Simulation summary

Y5Rh15B4 [P4/mmm] was studied in r2SCAN, where its total magnetic moment per atom equals 0.04 μ_B/atom.